Simulation summary

NbO₂ [I4₁/amd, no. 141]
functional: HSE06
formation energy: -2.55 eV/atom
lab value: NbO2 (tetragonal, I41/a): formation enthalpy -807 kJ/mol, or -2.79 eV/atom (298 K)